{"compound": "SnPtSSe₃", "space_group": "P3m1", "system": "neutral S self-interstitial, 24-atom simulation cell, with respect to the elemental phases", "method": "GGA-PBE", "remark": "doubtful: it includes the strain energy of another functional's geometry", "ΔE_f [eV]": 2.29}
{"compound": "Mg₃SeTe₂", "space_group": "I-4m2", "system": "neutral vacant Mg site (next to 4 Te), 30-atom simulation cell, with respect to the elemental phases", "method": "GGA-PBEsol", "ΔE_f [eV]": 3.93}
{"compound": "Ca₂GaPaO₆", "space_group": "P2₁/c", "system": "neutral vacant O site, in the oxygen-rich limit", "method": "r²SCAN", "ΔE_f [eV]": 5.96}
{"compound": "HfTa₂C₃", "space_group": "Immm", "system": "neutral vacant Ta site, 30-atom simulation cell, with respect to the elemental phases", "method": "vdW-DF-C09", "remark": "doubtful: it includes the strain energy of another functional's geometry", "ΔE_f [eV]": 5.62}
{"compound": "As2Se3", "space_group": "C2/m", "system": "neutral Se-on-As antisite (3-fold site), 30-atom cell, Se-rich", "method": "TPSS", "remark": "doubtful: it includes the strain energy of another functional's geometry", "ΔE_f [eV]": 0.88}
{"compound": "SrAuSi₃", "space_group": "I4mm", "system": "neutral vacant Si site (5-fold site), 25-atom simulation cell, with respect to the elemental phases", "method": "MACE-MPA-0 (machine-learned potential)", "ΔE_f [eV]": 1.24}
{"compound": "GeSi₂", "space_group": "Cm", "system": "neutral Ge-on-Si antisite (site 2 of 8), Si-rich environment, 24 atoms per supercell", "method": "LDA", "ΔE_f [eV]": -0.03}
{"compound": "Ruddlesden-Popper Sr₂MnO₄", "system": "neutral vacant O site, in the oxygen-rich limit", "method": "r2SCAN+U", "ΔE_f [eV]": 2.38}
{"compound": "chalcopyrite ZnGeP₂", "space_group": "I-42d", "system": "neutral Ge-on-P antisite, 32-atom simulation cell, with respect to the elemental phases", "method": "GGA-PBE", "ΔE_f [eV]": 1.27}
{"compound": "B-Ta₂O₅", "space_group": "C2/c", "system": "neutral O self-interstitial, Ta-rich environment, 28 atoms per supercell", "method": "r²SCAN", "ΔE_f [eV]": 6.20}
{"compound": "AlSb", "system": "neutral vacant Al site in a sheet, Al-rich environment, 36 atoms per supercell", "method": "PET-OMAD-S (machine-learned potential)", "ΔE_f [eV]": 0.14}
{"compound": "CoNiSi4", "space_group": "P4/mmm", "system": "neutral Ni vacancy, 24-atom cell, from the pure elements", "method": "GGA-PBE", "ΔE_f [eV]": 2.51}